r2SCAN gives hexagonal Au2 Th1 (space group P6/mmm) a Fermi-surface rms of the electron group velocity of 0.60 ×10⁶ m/s, a logarithmic average phonon frequency ω_log of 7.7 meV, a λ-weighted rms phonon frequency √⟨ω²⟩ of 9.1 meV, an EPC constant λ × second moment of the phonon energy ⟨ω²⟩ of 32 meV², a phonon energy at which the cumulative electron-phonon coupling λ(ω) reaches half its total of 8.8 meV and a high-energy cut-off of the phonon spectrum of 19 meV.